Q: What does r²SCAN give for Hf2Nb4Al3C3 in C2/c?
A: The N(E_F) is 0.31 per eV per atom.

Q: What does r²SCAN give for Sc4As3S in Cmmm?
A: The cell volume per atom is 19.8 Å3/atom.

Task: estimate the r²SCAN result for Sr2MgAg16 in R3m.
Answer: N(E_F) 0.33 per eV per atom

Q: What does r2SCAN+rVV10 give for KSmS2 in R-3m (remark: without LO-TO splitting)?
A: The highest-frequency Γ mode without LO–TO splitting is 270 1/cm.